## tetragonal Sr10MnRu4O20 (No. 87)
r2SCAN results
unit cell volume: 960.4 Å³
number of formula units Z: 2
volume per atom: 13.72 Å³

## cubic CaRhAs (No. 198)
SevenNet-0 (machine-learned potential) results
volume of the conventional unit cell: 263.0 Å³
number of atoms in the cell: 12

## rhombohedral Sc4NiPt3Se14 (No. 166)
r2SCAN results
unit-cell volume (hexagonal axes, 66 atoms): 1441 Å³

## orthorhombic Na3Ba2SrP3 (No. 38)
PBE+D3 results
remark: doubtful: the cell isn't fully relaxed
unit cell volume: 492.6 Å³
number of formula units Z: 2

## La2Al2SeS3 (Cm)
HSE06 results
cell volume (16 atoms): 366.2 Å³

## monoclinic SnPtS2Te2 (No. 10)
r²SCAN+D3(BJ) results
unit cell volume (6 atoms): 154.4 Å³
volume per atom: 25.73 Å³

## monoclinic Nb2Ni7 (No. 12)
r2SCAN results
unit-cell volume: 214.0 Å³
number of formula units Z: 2
volume per atom: 11.89 Å³

## tetragonal lutetium nickel borocarbide (No. 139)
PBE results
cell volume V (Z = 2): 127.4 Å³

## rhombohedral AsSbSeTe2 (No. 160)
LDA results
unit-cell volume (hexagonal axes, 15 atoms): 410.6 Å³
volume per atom: 27.37 Å³

## rhombohedral Mn3Ru4Zn (No. 166)
r2SCAN results
remark: doubtful
volume of the conventional unit cell (hexagonal axes, Z = 3): 320.5 Å³
volume per atom: 13.35 Å³

## hexagonal PbTaSe2 (No. 187)
r²SCAN+rVV10 results
cell volume: 96.32 Å³
number of formula units Z: 1

## cubic cesium hexafluoroniobate (No. 225)
PBE results
cell volume (32 atoms): 983.4 Å³
volume per atom: 30.73 Å³

## tetragonal PtCu5Al2 (No. 115)
r2SCAN results
volume of the unit cell: 100.6 Å³
number of atoms in the cell: 8

## hexagonal Sc2CuGeN4 (No. 187)
PBEsol results
unit-cell volume (Z = 1): 96.24 Å³

## rhombohedral ZrOs (No. 166)
LDA results
volume of the unit cell (hexagonal axes, Z = 3): 100.1 Å³

## monoclinic Al8P5Sb3 (No. 6)
r2SCAN results
cell volume V (16 atoms): 376.6 Å³